| Crystal | Space group | Functional | Result | lab value |
|---|---|---|---|---|
| magnesium metasilicate ilmenite | - | r2SCAN | theoretical least direct gap 7.21 eV | MgSiO3 (enstatite, Pbca): band gap 8.8 eV (300 K, normal-incidence specular reflectance) |
| Mg3SSe2 | Immm | r2SCAN-L | energy of formation -1.4 eV per atom | - |